With r2SCAN, we obtain for Ca3In2Ga4 (C2/m) a cell volume V of 428.4 Å³, a number of formula units Z of 2 and a volume per atom of 23.80 Å³. Calculations on Mg2AgGaAl (P21/m) with r2SCAN yield a unit cell volume of 189.2 Å³ and a number of formula units Z of 2. Calculations on Cs3OI (P63/mmc) with r²SCAN+rVV10 yield a volume of the conventional unit cell of 389.0 Å³ and a number of formula units Z of 2. With r2SCAN, we obtain for Ta2V3Mo4 (C2/m) a unit-cell volume (Z = 2) of 276.1 Å³. With LAK, we obtain for FeSiO3 (Pbca) a unit cell volume of 898.4 Å³ and a number of atoms in the cell of 80. With r2SCAN, we obtain for LaPtH5 (No. 15) a cell volume of 296.2 Å³ and a number of formula units Z of 4. Calculations on BaSrSn (No. 216) with r2SCAN yield a conventional cell volume (12 atoms) of 558.4 Å³. Calculations on Cu6Al2Si (No. 71) with r2SCAN yield a volume of the unit cell (Z = 2) of 218.3 Å³. Calculations on Co3Ga2Al (No. 123) with PET-OMat-S (machine-learned potential) yield a unit cell volume of 71.06 Å³, a number of atoms in the cell of 6 and a volume per atom of 11.84 Å³. With r2SCAN, we obtain for Mn3AsN (No. 140) a unit cell volume (20 atoms) of 274.2 Å³. With PBEsol, we obtain for RaSrCaFeSe6 (F-43m) a unit cell volume (40 atoms) of 1041 Å³ and a volume per atom of 26.02 Å³. With LDA, we obtain for indium monosulfide (No. 160) a volume of the unit cell (hexagonal axes) of 299.2 Å³, a number of atoms in the cell of 12 and a volume per atom of 24.94 Å³. With PBEsol, we obtain for NbNi3 (P63/mmc) a unit cell volume of 95.16 Å³ and a number of atoms in the cell of 8. With PBEsol, we obtain for Fe5Co4Pd (P4/mmm) a unit cell volume of 114.3 Å³, a number of atoms in the cell of 10 and a volume per atom of 11.43 Å³. Calculations on AuCu3-type uranium trialuminide with PET-OMat (a learned potential that was trained on PBE), at its own relaxed structure and not DFT's yield a unit cell volume of 77.44 Å³ and a number of atoms in the cell of 4. With r²SCAN+U, we obtain for LiV4O10 (No. 1) a unit cell volume of 209.8 Å³ and a number of atoms in the cell of 15. With r2SCAN, we obtain for Cd5HgS3Se3 (No. 156) a unit cell volume of 326.2 Å³ and a number of atoms in the cell of 12. With PBEsol, we obtain for MnBiFe2O6 (No. 146) (remark: not the ground state) a unit-cell volume (hexagonal axes) of 340.6 Å³ and a number of atoms in the cell of 30. With N12, we obtain for ordered Sn0.6Si0.3Ge0.1 (No. 160) a volume of the unit cell (hexagonal axes) of 858.1 Å³ and a number of atoms in the cell of 30. Calculations on MgCdSe2 (No. 7) with r²SCAN+rVV10 yield a unit-cell volume of 207.8 Å³ and a number of formula units Z of 2. With PBEsol, we obtain for In2PBi (No. 122) a unit cell volume of 494.7 Å³ and a number of formula units Z of 4. With rev-vdW-DF2, we obtain for cupric oxide (No. 129) a unit cell volume of 47.24 Å³ and a number of formula units Z of 2. Calculations on Cs4Pb4Sn5 (No. 107) with r2SCAN yield a unit-cell volume of 1216 Å³ and a number of atoms in the cell of 26. Calculations on CoCuAl5 (R3m) with EAM (force field) (remark: doubtful: it relaxed to a cell whose proportions differ from the given one's by over 8%) yield a unit-cell volume (hexagonal axes, Z = 3) of 318.2 Å³.